With r2SCAN, we obtain for Ti2S (space group P63/mmc) (on the lattice of Zr2S) a DOS near EF (about ±0.2 eV) of 0.933 states/eV per atom, a direction-averaged Drude plasma frequency of 1.999 eV, a Drude plasma frequency for light polarized in the basal plane of 1.892 eV, a Drude plasma frequency for light polarized along c of 2.197 eV, a bulk resistivity × MFP, directional mean of 28.20 10⁻¹⁶ Ω m² and a bulk resistivity × MFP, basal plane of 30.20 10⁻¹⁶ Ω m².

With r²SCAN+U+rVV10, we obtain for Fe2(C2O4)(HPO4)2·2H2O (space group P-1) a calculated VBM–CBM gap of 3.00 eV.

Calculations on cesium silver bismuth sulfide (CsAg2BiS3) (space group P21/c) with r²SCAN+rVV10 yield a formation energy of the most stable exchange antisite pair of 1.27 eV.

With HSE06, we obtain for Sr3Fe3Si2SbO14 (space group P321) (120° spin structure) a magnetic moment per atom of 0.00 μ_B/atom.

With r2SCAN, we obtain for intermetallic TiTaFeRu (space group P4mm) a single-crystal elastic constant C11 of 382 GPa, a single-crystal elastic constant C12 of 126 GPa, a single-crystal elastic constant C13 of 135 GPa, a single-crystal elastic constant C33 of 339 GPa, a single-crystal elastic constant C44 of 83.6 GPa and a single-crystal elastic constant C66 of 89.2 GPa.

Calculations on BaRh5As2 (space group Immm) with r2SCAN yield a Ba-site Vzz of 4.76 ×10²¹ V/m², a Ba-site field-gradient asymmetry parameter of 0.07, an abs(CQ) for Ba of 27.2 MHz, a highest nuclear quadrupole resonance frequency of barium of 13.6 MHz, an As-site Vzz of 9.71 ×10²¹ V/m² and an As-site field-gradient asymmetry parameter of 0.24.

Calculations on strontium copper chloride (Sr2CuCl6) (space group P21/c) with r²SCAN+rVV10 yield a Cl rms displacement from equilibrium along a, ⟨u_a²⟩^(1/2), at 298 K of 0.137 Å, an rms displacement u_rms of Cl along [010] at T = 298 K of 0.135 Å and a u_rms,∥c(Cl, 298 K) of 0.125 Å.

Calculations on titanium palladium phosphide (Ti5Pd4P4) (space group I4/m) with r2SCAN yield a Ti 3d partial density of states at the Fermi level per eV per Ti atom of 1.05, a Pd 4d partial density of states at the Fermi level per eV per Pd atom of 0.27 and a P 3p partial density of states at the Fermi level per eV per P atom of 0.13.